First-principles data

r2SCAN with spin–orbit coupling predicts that valence-band holes in O5 Sr2 W1 (space group #15) has a S (600 K, doping 1e+18 cm⁻³) of 704 μV K⁻¹, a S (600 K, doping 1e+19 cm⁻³) of 506 μV K⁻¹, a S (600 K, doping 1e+20 cm⁻³) of 310 μV K⁻¹ and a S (600 K, doping 1e+21 cm⁻³) of 130 μV K⁻¹.
r2SCAN with HSE06 band edges predicts that Al on Zn's site in ZnRh2O4 (space group Fd-3m) (in the growth that favours it most) (remark: further charges may be stable) has a ΔHf (EF = E_VBM + Eg/2) of 1.17 eV.
r²SCAN gives Cu2 Sc1 Zn2 (space group #139) an electronic density of states at the Fermi level N(EF) of 0.47 per eV per atom.
r²SCAN predicts that strontium zirconium oxide (space group #20) has a total magnetic moment per atom of 0.00 μ_B/atom.
SCAN gives NbCoSi (space group P-62m) (remark: doubtful: the average over energy may be far from the value at the Fermi level itself, and can even change the other way) a D(E) averaged from about 0.2 eV below to about 0.2 eV above EF of 0.744 states/eV per atom.
r²SCAN gives Ru2 Si2 Zr1 (space group #139) an unscreened Drude plasma energy of 5.13 eV, a minimum Drude plasma frequency over polarization directions of 4.50 eV, a ħω of the lowest plasmon of 18.92 eV, a solar absorptance of an opaque sample of 46 %, a visible transmittance T_vis at a film thickness of 10 nm of 31 % and a hyperbolic bandwidth of 0.00 eV.
r2SCAN+rVV10 gives cubic NbRh3(111) on tetragonal SrCu2O2(100) a shortest nearest-neighbor distance across the interface of 1.97 angstrom and a dipole potential step across the interface of 1.66 eV.
PBEsol gives Al3 Co2 Rh3 (space group #123) a D(E) averaged from about 0.2 eV below to about 0.2 eV above EF of 0.856 states/eV per atom, a degree of spin polarisation around EF of -63.34 % and a maximum site-projected spin moment of 1.399 μ_B.
r²SCAN predicts that Ca2 Cu2 Sn3 (space group #63) has an electronic density of states at the Fermi level N(EF) of 0.35 per eV per atom.
r²SCAN predicts that Sc1 Sn1 Zr2 (space group #123) has an interband ε2 at 3 eV of 12 and an interband ε2 at 5 eV of 11.
r²SCAN gives ScIr3B2 (space group P6/mmm) a plasma energy of 3.98 eV, a Fermi-surface rms average of vF of 7.63 ×10⁵ m/s, a figure of merit ρ0λ of 24.5 ×10⁻¹⁶ Ω m², a lowest plasma frequency ωp of 3.71 eV, a largest principal value of ωp of 4.10 eV and a ρλ product along the best axis of 23.0 ×10⁻¹⁶ Ω m².
r2SCAN+U+rVV10 predicts that Cl2 N1 Ni1 (space group #12) has a total magnetic moment per atom of 0.50 μ_B/atom.
HSE06 with spin–orbit coupling gives electrons as charge carriers in Ba1 S2 Te1 (space group #44) a S (300 K, doping 1e+18 cm⁻³) of -535 μV K⁻¹, a S (300 K, doping 1e+19 cm⁻³) of -339 μV K⁻¹, a S (300 K, doping 1e+20 cm⁻³) of -164 μV K⁻¹ and a S (300 K, doping 1e+21 cm⁻³) of -66 μV K⁻¹.
r2SCAN+D4 gives a (010)-oriented surface of As1 Na2 Tl1 (space group #11) (6.8 Å slab) a surface formation energy of 0.43 J m-2.
r2SCAN+rVV10 predicts that amorphous Sn8Se92 (remark: a learned potential made the glass; this method failed its lab check; its conductivities tend to be low) has an Allen–Feldman κ at 600 K of 0.133 W/(m·K).
r2SCAN+rVV10 and r2SCAN predicts that H1 Li1 O3 P1 Tl1 (space group #5) has a wavenumber ν̃ of the most intense IR line of 1071 cm-1, an integrated intensity of the strongest infrared absorption band of 690 km/mol, a total IR intensity of 3942 km/mol and a max. polar LO freq. of 2353 cm-1.
EAM (force field) predicts that a (100)-oriented surface of Pt5 W1 (space group #65) (7.8 Å slab) has a surface formation energy of 2.16 J m-2.
r2SCAN+rVV10 gives Bi5 La3 Ti1 (space group #193) a G-modulus of 32.1 GPa, a modulus of elasticity of 81.6 GPa, a Poisson's ratio ν of 0.27, a crystallographic density Dx of 9.43 g/cm³, a bulk modulus of elasticity of 59.8 GPa and a universal anisotropy of 0.09.
r2SCAN+U+rVV10 predicts that iron(III) chloride (space group #149) (T/K = 600) has a frequency at 50% cumulative lattice thermal conductivity of 45 cm-1 and a frequency at 90% cumulative lattice thermal conductivity of 108 cm-1.
r²SCAN predicts that Sn2 Sr1 Y2 (space group #127) has a ρλ along the worst axis of 57.5 ×10⁻¹⁶ Ω m².
r2SCAN+rVV10 gives N2 Ra2 Sr1 (space group #164) an ionization potential (IP) of the isolated layer of 2.15 eV, a single-layer electron affinity of 2.08 eV, a monolayer thickness between outermost atomic centers of 6.07 angstrom, a layer strain upon isolation from the bulk of 0.0 %, a basal spacing of the crystal of 10.14 angstrom and a shortest distance between atoms in adjacent layers of 4.66 angstrom.
r2SCAN+rVV10 predicts that Tb6IrI10 (space group P-1) has a single-crystal elastic constant C11 of 46.0 GPa, a single-crystal elastic constant C12 of 10.3 GPa, a single-crystal elastic constant C13 of 10.4 GPa, a single-crystal elastic constant C22 of 49.6 GPa, a single-crystal elastic constant C23 of 10.9 GPa and a single-crystal elastic constant C33 of 42.8 GPa.
r2SCAN+rVV10 predicts that trigonal SiO2(10-10) on orthorhombic CdP2(010) has a shortest nearest-neighbor distance across the interface of 2.03 angstrom and a dipole potential step across the interface of 1.16 eV.
r2SCAN+rVV10 gives Ca1 Ga4 Mg8 (space group #139) a G-modulus of 27 GPa and a modulus of elasticity of 69 GPa.